With PBE, we obtain for Cs₂Mn₃S₄ (space group Ibam) a unit-cell volume of 932.8 Å³ and a number of formula units Z of 4.
With r2SCAN+rVV10, we obtain for C₆H₁₂MnN₈O₄ (space group P1̄) a conventional cell volume (31 atoms) of 295.7 Å³.
With PET-OMAD-S+D3(BJ) (machine-learned potential), we obtain for Al₃P₂As (space group P3m1) a unit cell volume of 248.4 Å³ and a number of atoms in the cell of 12.
With r2SCAN, we obtain for Ba₂TiRuO₆ (space group P4/mmm) (remark: doubtful) a volume of the conventional unit cell of 128.1 Å³ and a number of formula units Z of 1.
With r2SCAN+D3(BJ), we obtain for GaBr (space group C2/m) a cell volume of 253.6 Å³, a number of atoms in the cell of 8 and a volume per atom of 31.69 Å³.
Calculations on Hf₃Ti₂Pt₃C (space group Cmcm) with r2SCAN yield a cell volume (36 atoms) of 597.6 Å³.
Calculations on AuAg (space group Pm3̄m) with HSE03 yield a unit cell volume (2 atoms) of 35.61 Å³.
With MACE-MPA-0+D3(BJ) (machine-learned potential), we obtain for Ga₃InP₄ (space group R3m) a unit cell volume (hexagonal axes) of 519.4 Å³, a number of formula units Z of 3 and a volume per atom of 21.64 Å³.
With rigid-ion Morse (force field), we obtain for BaSr₂TiSn₂O₉ (space group P3̄m1) a unit cell volume of 197.8 Å³ and a number of formula units Z of 1.
Calculations on Co₂Ni (space group Pnma) with PBEsol yield a unit-cell volume (12 atoms) of 124.6 Å³.
Calculations on cubic CeO₂ with PET-OMat-S+D3(BJ) (machine-learned potential) yield a unit cell volume of 160.3 Å³, a number of formula units Z of 4 and a volume per atom of 13.35 Å³.
With PBEsol, we obtain for Ba₄LiCu₂AgAs₄ (space group Cm) a cell volume V (Z = 2) of 715.4 Å³.
With r2SCAN+SOC, we obtain for La₂AgCu (space group P4/mmm) a volume of the conventional unit cell (Z = 1) of 103.5 Å³.
With r2SCAN, we obtain for SmY₃V₄O₁₆ (space group C222) a conventional cell volume (48 atoms) of 647.5 Å³.
With HSE06+D3, we obtain for C₁₆H₄Cl₄N₄ (space group P1̄) a unit-cell volume of 368.8 Å³ and a number of formula units Z of 1.
Calculations on FeBr₂ (space group P4₂/mnm) with rev-vdW-DF2 (remark: not the ground state) yield a volume of the unit cell of 145.8 Å³ and a number of formula units Z of 2.
Calculations on Sr₂ZnN₂ (space group I4/mmm) with SevenNet-0 (machine-learned potential) yield a unit cell volume (10 atoms) of 194.6 Å³ and a volume per atom of 19.46 Å³.
With r2SCAN, we obtain for VAu (space group C2/m) a cell volume V (8 atoms) of 127.0 Å³.
Calculations on CoFe (space group Cmmm) with PBE yield a unit cell volume of 45.56 Å³, a number of formula units Z of 2 and a volume per atom of 11.39 Å³.
With r2SCAN+SOC, we obtain for K₃Ag₃Sb₂ (space group R3̄m) a unit-cell volume (hexagonal axes) of 745.3 Å³, a number of atoms in the cell of 24 and a volume per atom of 31.05 Å³.
With r2SCAN, we obtain for Y₂MgNi₂ (space group Cmmm) a conventional cell volume of 208.6 Å³, a number of formula units Z of 2 and a volume per atom of 20.86 Å³.
Calculations on Nb₅CuB₂ (space group I4/mcm) with r2SCAN yield a cell volume V (Z = 4) of 452.5 Å³.
With PBEsol, we obtain for RaPdF₆ (space group R3̄m) a volume of the unit cell (hexagonal axes) of 361.9 Å³ and a number of atoms in the cell of 24.
With r2SCAN, we obtain for NaSc(SO4)2 (space group C2/m) a cell volume (Z = 2) of 314.2 Å³ and a volume per atom of 13.09 Å³.
Calculations on HgSnAs2 (space group Pmm2) with PBEsol yield a volume of the conventional unit cell (Z = 1) of 113.1 Å³.
Calculations on Ba₄SbAs₃O₁₄ (space group C2/m) with r2SCAN yield a unit cell volume (44 atoms) of 594.0 Å³.
Calculations on Ti₂In (space group P6₃/mmc) with vdW-DF3-opt2 yield a unit-cell volume (6 atoms) of 108.7 Å³ and a volume per atom of 18.12 Å³.
Calculations on C₈H₆BrNS (space group P2₁2₁2₁) with r2SCAN+rVV10 yield a cell volume V of 820.1 Å³, a number of formula units Z of 4 and a volume per atom of 12.06 Å³.
Calculations on MgHg3Se4 (space group Pm-3m) with HSE06 yield a unit cell volume (8 atoms) of 183.3 Å³.
With LDA, we obtain for Cu₂ScAlO₄ (space group C2/m) a volume of the conventional unit cell (Z = 2) of 175.3 Å³.
Calculations on MnCrO₄ (space group Cmmm) with PBE yield a cell volume (Z = 2) of 114.1 Å³.
Calculations on NbNi₂ (space group Fd3̄m) with r2SCAN yield a unit cell volume of 305.2 Å³ and a number of atoms in the cell of 24.